r2SCAN+rVV10 predicts that orthorhombic In1 Nb8 S1 Se6 Ta8 (Pmm2) has a unit cell volume of 443.3 Å³ and a number of atoms in the cell of 24. r2SCAN gives trigonal Al3 Au2 Hf3 Ir1 (P3m1) a unit cell volume of 157.9 Å³ and a number of atoms in the cell of 9. r2SCAN predicts that orthorhombic Au5 Pd6 Te1 (Immm) has a unit cell volume (Z = 2) of 400.1 Å³ and a volume per atom of 16.67 Å³. SevenNet-l3i5 (machine-learned potential) predicts that MgRhCuSn (F-43m) has a unit cell volume of 256.1 Å³ and a number of formula units Z of 4. r2SCAN gives Th2C2N (C2/m) a unit cell volume (10 atoms) of 163.1 Å³ and a volume per atom of 16.31 Å³. HSE06 predicts that tetragonal Ag2 Br4 Zn1 (P-42m) has a unit cell volume (Z = 1) of 223.9 Å³ and a volume per atom of 31.98 Å³. r2SCAN predicts that monoclinic Mo1 Pt2 W1 (Pm) has a unit-cell volume of 122.7 Å³ and a number of atoms in the cell of 8. PBEsol+D3(BJ) predicts that hexagonal Ag2 Au1 Sb1 (P-6m2) has a unit cell volume of 73.36 Å³, a number of formula units Z of 1 and a volume per atom of 18.34 Å³.